Simulation summary

WC run on rhombohedral KTO (No. 148) (remark: doubtful: it includes the strain energy of another functional's geometry) finished: energy per atom referenced to the Pm-3m structure = 44.50 meV/atom